First-principles data

formula; space group; case; theory; room-temperature linewidth of the acceptor emission band [eV]; defect electron-phonon coupling strength (Huang-Rhys S)
AgLiB2S4; No. 82; P-for-S substitution; the study of a defect (r²SCAN, along one configuration coordinate); 0.29; 4.6